Cu3TaS2Te2 (Cmm2), -3% uniaxial strain along [010] by r2SCAN meta-GGA => largest S–ligand distance in the first coordination shell 2.354 Å, average transverse strain 0.563 %
Pb2Hg4Se3S3 (P1), +3% biaxial strain in the (001) plane by r2SCAN meta-GGA => largest S–ligand distance in the first coordination shell 3.052 Å